Computed values

Compound, Symmetry, Functional, Result
MnIn2O4, Fd-3m, PBEsol, volume of the unit cell (Z = 8) 726.8 Å³; volume per atom 12.98 Å³
In23RuAs7Te24Se, Cm, r²SCAN+rVV10, volume of the unit cell (112 atoms) 3727 Å³
IrSeF, R3m, optB88-vdW, "volume of the unit cell (hexagonal axes, 9 atoms) 155.2 Å³; volume per atom 17.25 Å³"
Al4N3P, Pm, TPSS, volume of the unit cell 100.8 Å³; number of atoms in the cell 8
SrRu2O6, P-31m, r²SCAN, volume of the unit cell (9 atoms) 123.8 Å³; volume per atom 13.76 Å³
Ni2CuIn, P4/mmm, PBEsol, volume of the unit cell 51.11 Å³; number of atoms in the cell 4; volume per atom 12.78 Å³
CsBaGa2Sn2, P6_3/mmc, r²SCAN, volume of the unit cell 420.0 Å³; number of formula units Z 2; volume per atom 35.00 Å³
ordered W0.5Mo0.5S1.5Te0.5, Pmn2_1, MACE-MPA-0+D3(BJ) (machine-learned potential), volume of the unit cell 236.0 Å³; number of atoms in the cell 12